Formula	Symmetry	System	Functional	Remark	Magnetic moment per atom [μB/atom]
CsFe2PuCl8 (cesium iron plutonium chloride)	C2	-	r²SCAN+U+rVV10	-	0.25
NdIrAs	I41md	on the lattice of NdIrP	DFT-r2SCAN	-	1.06
betaII-Li2CoSiO4	-	-	r²SCAN+U	-	0.00
Sr-Ru compound Sr5Ru3	P321	-	DFT-r2SCAN	the magnetic order is undecided	0.02